First-principles data

Zn4MgSe5 (space group I-4m2) / GGA-PBEsol / εs 9.7